Calculated properties

| Compound | Symmetry | Theory | Remark | Theoretical band-gap energy [eV] |
|---|---|---|---|---|
| Pb5S2Se3 | No. 139 | DSH+SOC | doubtful: the k-mesh, or the interpolation on it, may be too coarse | 0.16 |